## triclinic K2Pu3O8(TeO3)2 (space group P-1)
r2SCAN results
heat of formation: -2.2 eV per atom

## monoclinic AgNiS4 (space group P2/c)
r2SCAN results
heat of formation: -0.1 eV per atom

## tetragonal ScVCu4Al2 (space group P4/mmm)
r2SCAN results
heat of formation: -0.3 eV per atom

## CsCl-type SrS
r2SCAN results
heat of formation: -2.2 eV per atom
expt.: SrS (Fm-3m): formation enthalpy = -452.3 kJ/mol, or -2.344 eV/atom (298 K)

## rhombohedral SrY3(BO3)4 (space group R32)
r2SCAN results
heat of formation: -3.1 eV per atom

## monoclinic Sn3Zn3Te5Se (space group Cm)
rVV10 results
heat of formation: -0.3 eV per atom

## UAuGa (space group P63/mmc)
r2SCAN results
heat of formation: -0.5 eV per atom

## tetragonal Cs2NaTaTe4 (space group I-42m)
PET-OMat-S (machine-learned potential) results
heat of formation: -0.8 eV per atom